Calculated properties

Boltzmann equation in r2SCAN+U run on Ti₃Na₂O₇ in P2₁/m, #11, temperature: 300 finished: mean lattice thermal conductivity at 300 K by the Boltzmann equation in r2SCAN+U = 2.22 W/(m K), lattice thermal conductivity in r2SCAN+U at 300 K in the worst direction = 1.28 W/(m K), ratio of the lattice thermal conductivity in r2SCAN+U at 300 K in the best direction to that in the worst = 2.3, mean width of the phonons, as a share of their frequency, in r2SCAN+U at 300 K = 6.9 %, share of the lattice thermal conductivity that is tunnelling between modes at 300 K by the Boltzmann equation in r2SCAN+U = 34.37 %